DFT results

When Mg2Sc2AlGaO8 (Pm) is calculated with PBEsol, the volume of the unit cell is 154.0 Å³, the number of formula units Z is 1 and the volume per atom is 11.00 Å³. When Ba2Sb2O7 (#74) is calculated with r2SCAN, the volume of the unit cell is 652.2 Å³ and the number of atoms in the cell is 44. We ran r2SCAN+rVV10 on Ca2BiN (#63) and found that its volume of the unit cell (16 atoms) is 365.8 Å³ and its volume per atom is 22.86 Å³. We ran SevenNet-0 (machine-learned potential) on AgAl3 (#63) and found that its volume of the unit cell is 267.4 Å³ and its number of formula units Z is 4. When CdBiP (C2) is calculated with PBEsol, the volume of the unit cell (12 atoms) is 322.2 Å³. We ran AM05 on InPbSe2 (P4/mmm) and found that its volume of the unit cell (4 atoms) is 107.7 Å³ and its volume per atom is 26.93 Å³. We ran PET-OMat-S (machine-learned potential) on MnFePtNi9 (Amm2) and found that its volume of the unit cell (Z = 2) is 275.7 Å³. We ran PBEsol on TiGa2 (#65) and found that its volume of the unit cell (Z = 4) is 181.9 Å³. When BaAg2SiSe2S2 (Fmm2) is calculated with HSE06, the volume of the unit cell (Z = 4) is 796.3 Å³. When Ti2Nb7Ag3Cd4 (#123) is calculated with r2SCAN, the volume of the unit cell (16 atoms) is 292.8 Å³. We ran PBEsol on Zn2ZrO4 (Pbam) and found that its volume of the unit cell (Z = 2) is 164.2 Å³ and its volume per atom is 11.73 Å³. When VIr2Zn (#123) is calculated with r2SCAN, the volume of the unit cell is 54.70 Å³ and the number of formula units Z is 1. When Cu2HgSnSeS3 (Cm) is calculated with PBEsol, the volume of the unit cell (Z = 2) is 347.9 Å³. When Ag3BiSe4 (Pc) is calculated with PET-OMat-S (machine-learned potential), the volume of the unit cell (Z = 2) is 467.0 Å³. We ran HSE06 on YBiV2O8 (#119) and found that its volume of the unit cell is 330.3 Å³ and its number of formula units Z is 2. We ran HSE06 on Hg2NbSbO6 (#5) and found that its volume of the unit cell is 363.0 Å³, its number of atoms in the cell is 20 and its volume per atom is 18.15 Å³.